{"formula": "rock-salt TmTe", "case": "4f electrons treated as valence", "xc": "r2SCAN+U", "K_0 [GPa]": 41, "expt.": "bulk modulus = 46.5 GPa (298 K)"}